Simulation summary

Crystal, Space group, Case, Functional, Polarised reflectance contrast ΔR at 633 nm [points]
tetragonal Li5Pt3Sb3, "I-4m2, no. 119", "wavelength: 633, thickness: 10", DFT-PBEsol, 1